Calculated properties

With r2SCAN+rVV10, we obtain for IrCu2In3 (C2/m) a volume of the unit cell of 196.9 Å³ and a number of formula units Z of 2. With AM05, we obtain for Zn₂Ca₂Sb₂O (P6₃/mmc, No. 194) a volume of the unit cell (Z = 2) of 309.5 Å³.